DFT results

formula & method & remark & result \\
\hline
amorphous Si59Sr33Ca8 oxynitride with 49% N & r²SCAN+rVV10 & a learned potential made the glass & mean Born charge (Ca) 2.37 e; mean Born charge (N) -2.33 e; mean Born charge (O) -1.97 e; mean Born charge (Si) 2.93 e; mean Born charge (Sr) 2.45 e \\
amorphous N38H32Si30 at 2.522 g/cm³ & r²SCAN+rVV10 & a learned potential made the glass & mean Born charge (H) -0.06 e; mean Born charge (N) -2.29 e; mean Born charge (Si) 2.98 e \\
amorphous zinc tin gallium oxide (Zn$_{0.5}$Sn$_{0.38}$Ga$_{0.12}$O$_{1.44}$) & r²SCAN+rVV10 & a learned potential made the glass & mean Born charge (Ga) 3.01 e; mean Born charge (O) -2.06 e; mean Born charge (Sn) 3.98 e; mean Born charge (Zn) 2.19 e \\
amorphous lanthanum magnesium silicon oxide (La$_{0.64}$Mg$_{0.29}$Si$_{0.07}$O$_{1.39}$) & r²SCAN+rVV10 & a learned potential made the glass & mean Born charge (La) 4.00 e; mean Born charge (Mg) 1.97 e; mean Born charge (O) -2.40 e; mean Born charge (Si) 3.05 e \\
amorphous HZO (Zr:Hf = 92:8) & r²SCAN+rVV10 & a learned potential made the glass & mean Born charge (Hf) 5.08 e; mean Born charge (O) -2.59 e; mean Born charge (Zr) 5.18 e \\
amorphous Se-Ge (38 at.% Ge, balance Se) & r²SCAN+rVV10 & a learned potential made the glass & mean Born charge (Ge) 2.35 e; mean Born charge (Se) -1.44 e \\
amorphous Si$_{39.4}$Ca$_{2.5}$O$_{11.6}$N$_{46.5}$ & r²SCAN+rVV10 & a learned potential made the glass & mean Born charge (Ca) 2.47 e; mean Born charge (N) -2.38 e; mean Born charge (O) -2.03 e; mean Born charge (Si) 3.25 e \\
amorphous zinc gallium oxide (Zn$_{0.65}$Ga$_{0.35}$O$_{1.175}$) & r²SCAN+rVV10 & a learned potential made the glass & mean Born charge (Ga) 2.84 e; mean Born charge (O) -2.01 e; mean Born charge (Zn) 2.09 e \\
amorphous Si$_{19.8}$Al$_{18.3}$O$_{52.1}$N$_{9.9}$ & r²SCAN+rVV10 & a learned potential made the glass & mean Born charge (Al) 2.77 e; mean Born charge (N) -2.06 e; mean Born charge (O) -1.78 e; mean Born charge (Si) 3.18 e \\